## RbCsBr2 (R-3m)
LDA results
lowest q = 0 optical phonon frequency ν_opt (minus sign if imaginary): 61.11 cm⁻¹
relative permittivity ε_r (electronic contribution, averaged over directions): 2.777
static refractive index n(0) averaged over directions: 1.666
extraordinary minus ordinary refractive index: 0.003